Calculated properties

ordered BaPdSi₀.₅Ge₂.₅ in Amm2, #38 by DFT-PBEsol -> density 7.021 g/cm³, mean distance to the nearest neighbour 2.678 Å, lattice constant a 6.384 Å, lattice constant b 6.395 Å, lattice constant c 10.18 Å, mean distance from Si to its 4 nearest neighbours 2.601 Å
La₃SiN in Pnma, #62 by DFT-r2SCAN -> density 6.03 g/cm³, energy above competing phases 22 meV/atom, cohesive energy 5.21 eV/atom, states at Fermi level 0.82 per eV per atom
Ba5V5O14 in P-3m1 by DFT-r2SCAN -> density 5.57 g/cm³, energy above competing phases -2 meV/atom, cohesive energy 6.03 eV/atom
GaS in Pnnm by DFT-r2SCAN -> density 3.700 g/cm³, mean distance to the nearest neighbour 2.318 Å, lattice constant a 5.476 Å, lattice constant b 9.135 Å, lattice constant c 3.653 Å, mean distance from the Ga site to its 4 nearest neighbours 2.357 Å; vs lab value: GaS (hexagonal (lamellar), P63/mmc): density = 3.86 g/cm³